compound & space group & method & electron effective mass [m₀] \\
\hline
Cu2CdSiS2Se2 & Fmm2 & HSE06 & 0.19 \\